Simulation summary

Q: What does r2SCAN+rVV10 give for CsKPb2As2 (space group P3m1)?
A: The CBM effective mass is 0.31 m₀.

Task: estimate the GGA-PBEsol result for V(P)⁰ in bismuth phosphide (BiP) (space group P2/m, #10) (32-atom supercell, Bi-rich conditions).
Answer: energy of formation 1.2 eV

Q: What does r²SCAN give for SrSc2Pd3 (space group P4/mmm, #123)?
A: The principal EFG component Vzz at the Sr site is -8.77 ×10²¹ V/m², the η of the EFG at Sr is 0.00, the Sr NQCC (absolute value) is 64.7 MHz, the max. NQR freq. (Sr) is 10.8 MHz, the principal EFG component Vzz at the Sc site is 1.19 ×10²¹ V/m² and the η of the EFG at Sc is 0.00.

Task: estimate the r2SCAN + SOC result for C15H17N3O3 (space group P-1, #2).
Answer: valence-band spin-splitting energy 0.00 meV, spin-splitting coefficient αVB 0.00 eV Å, energy separation of the spin-split conduction bands 0.00 meV and CB spin-splitting coefficient α 0.00 eV Å